Simulation summary

vdW-DF-cx gives monoclinic Sc5InN6 (C2/m) a unit cell volume (Z = 2) of 276.9 Å³.

r2SCAN+rVV10 gives monoclinic Cs3AlTe3 (P2_1/c) a conventional cell volume of 1241 Å³ and a number of formula units Z of 4.